- amorphous Hf<sub>16.67</sub>Si<sub>16.67</sub>O<sub>66.67</sub> (at.%), carbon at an interstitial site, arithmetic mean over sites: HSE06 hybrid DFT (remark: this method failed its lab check; a learned potential made the glass) effective correlation energy U (charge +2) 2.94 eV, effective correlation energy U (charge +1) -0.77 eV, effective correlation energy U (charge 0) 0.98 eV, effective correlation energy U (charge -1) 0.11 eV, effective correlation energy U (charge -2) 0.99 eV
- amorphous Ta<sub>28.57</sub>O<sub>71.43</sub> (at.%), iodine at the oxygen position, arithmetic mean over sites: HSE06 hybrid DFT (remark: this method failed its lab check; a learned potential made the glass; only 3 of 6 sites gave a value) effective correlation energy U (charge 0) 0.01 eV